Simulation summary

r²SCAN gives KZn2(BO3)Br2 in #155 a CV at 50 K of 66.6 J/(mol K), a CV at 100 K of 113.4 J/(mol K), a CV at 200 K of 153.9 J/(mol K), a CV at 298 K of 174.6 J/(mol K), a CV at 600 K of 204.3 J/(mol K) and a CV at 1000 K of 216.0 J/(mol K).

r²SCAN predicts that HfGa3Al2 in #65 has an E above hull of 125 meV per atom, a cohesive energy per atom of 3.85 eV atom⁻¹, a density of states at the Fermi energy of 0.40 per eV per atom, a band value of the electronic specific heat coefficient of 5.70 mJ/(mol K²), a density of 7.31 g/cm3 and a formation energy per atom including spin-orbit coupling of -0.175 eV atom⁻¹.

r²SCAN predicts that FeNiAu2 in #99 has an E above hull of 78 meV per atom, a cohesive energy per atom of 4.02 eV atom⁻¹, a density of states at the Fermi energy of 0.44 per eV per atom, a band value of the electronic specific heat coefficient of 4.12 mJ/(mol K²), a density of 14.48 g/cm3 and a formation energy per atom including spin-orbit coupling of 0.017 eV atom⁻¹.

PBEsol+DMFT gives Zr2V2CN3 in #65 (constrained to the Ti2V2CN3 lattice) a Sommerfeld coefficient γ of 13.672 mJ/(mol K²).

PBEsol+DMFT gives V2Cr2Al5 in Immm (+2% biaxial strain in the (001) plane, other dimensions held) a Sommerfeld coefficient γ of 53.595 mJ/(mol K²).

PBEsol+DMFT gives Ti2CoAl5 in #123 (pressure: 4.5 GPa) a Sommerfeld coefficient γ of 19.360 mJ/(mol K²).

GGA-PBEsol gives Ga4PAs2Sb in I-4 a lowest optical-branch frequency at the BZ center (negative for an imaginary mode) of 70.10 cm-1, a direction-averaged CLTE at 300 K of 5.691 ×10⁻⁶ K⁻¹, a macroscopic Grüneisen parameter at 300 K of 0.699, a Cp(300 K) of 185.44 J/(mol K) and an entropy S at T = 298.15 K of 262.48 J/(mol K).

r²SCAN gives Ba2MgSeO6 in #225 a 50 K vibrational entropy of 11 J/(mol K), a 100 K vibrational entropy of 48 J/(mol K), a 200 K vibrational entropy of 131 J/(mol K), a 298 K vibrational entropy of 203 J/(mol K), a 600 K vibrational entropy of 357 J/(mol K) and a 1000 K vibrational entropy of 480 J/(mol K).

r2SCAN+rVV10 predicts that amorphous Al42Y33Hf25 oxide (remark: a learned potential made the glass) has a vibrational entropy at 300 K of 2.16 k_B per atom and a zero-point energy per atom of 74.2 meV per atom.

r²SCAN predicts that Ti12Ga3Sb in #47 has an E above hull of 14 meV per atom, a cohesive energy per atom of 4.56 eV atom⁻¹, a density of states at the Fermi energy of 0.97 per eV per atom, a band value of the electronic specific heat coefficient of 36.6 mJ/(mol K²), a density of 5.63 g/cm3 and a formation energy per atom including spin-orbit coupling of -0.356 eV atom⁻¹.

PBEsol+DMFT gives Zr2FeZn3 in #166 a Sommerfeld coefficient γ of 23.988 mJ/(mol K²).

r2SCAN, harmonic gives CsC6 in #191 a r2SCAN first phonon gap ω_top/ω_bottom (no gap = 1) of 1, a r2SCAN ZPE of 141.9 meV per atom and a vibrational contribution to the entropy at 298 K using the r²SCAN functional of 93.1 J/(mol K).

r2SCAN+rVV10 predicts that MgGa2TeSe3 in #1 has a 50 K vibrational entropy of 37.1 J/(mol K), a 100 K vibrational entropy of 96.6 J/(mol K), a 200 K vibrational entropy of 189.7 J/(mol K), a 298 K vibrational entropy of 253.4 J/(mol K), a 600 K vibrational entropy of 371.7 J/(mol K) and a 1000 K vibrational entropy of 459.9 J/(mol K).

PBEsol+DMFT gives a film, in (0001) orientation, of Co2Si3 (with a thickness of about 9 Å) a Sommerfeld coefficient γ of 9.030 mJ/(mol K²).

PBEsol+DMFT predicts that V2Mn3Al in P4/mmm has a Sommerfeld coefficient γ of 42.732 mJ/(mol K²).

r2SCAN+rVV10 predicts that amorphous Hf42Nb35La18Si5 oxide (remark: a learned potential made the glass) has a vibrational entropy at 300 K of 2.49 k_B per atom and a zero-point energy per atom of 68.7 meV per atom.